Calculated properties

| Crystal | Space group | Theory | Remark | Result |
|---|---|---|---|---|
| IrMo3O8 | P2/m | r2SCAN meta-GGA | doubtful: two programs disagree under PBEsol; another spin order may be lower | net moment 5.00 μB/formula unit |
| OsSn4Ti15O40 | P-1 | r2SCANh | the magnetic order is undecided | total spin moment 2.00 μB/formula unit |
| MnRuS4 | Cmmm | DFT (PBEsol) | not the ground state | total spin moment 2.01 μB/formula unit |
| AgNiCo | I4mm | GAM | another spin order may be lower | net moment per formula unit 2.42 μB |
| orthorhombic TaLaO4 | - | r2SCAN meta-GGA | - | total spin moment per formula unit 0.00 μB |
| VNaK2O4 | C2/m | r2SCAN meta-GGA | - | net moment 0.00 μB per formula unit |
| Cu3Bi2AgO7 | P2/m | r2SCAN meta-GGA | the magnetic order is undecided | total spin moment 0.73 μB per formula unit |
| CaBeZnAs2 | P2/m | r2SCAN+rVV10 | - | net moment 0.00 μB/formula unit |
| N2H8S2O5 | P1 | r2SCAN+D4 | - | net magnetic moment 0.00 μB per formula unit |
| BaTaF7 | Pa-3 | r2SCAN0 | - | magnetic moment 0.00 μB/formula unit |
| Rb2BrF6 | C2/m | r2SCAN meta-GGA | - | magnetic moment 0.00 μB/formula unit |
| Be4Te3Se | P-4m2 | r2SCAN+rVV10 | - | magnetic moment per formula unit 0.00 μB |
| CaSr2Br6 | Pbcn | r2SCAN+rVV10 | - | magnetic moment 0.00 μB per formula unit |
| NiPb2F6 | P-3 | LDA+U | - | magnetic moment 2.00 μB per formula unit |
| Ti2ZrHfP2 | I4mm | r2SCAN meta-GGA | - | total magnetic moment per formula unit 0.00 μB |
| monoclinic GeP | C2/m | r2SCAN+D4 | - | net moment per formula unit 0.00 μB |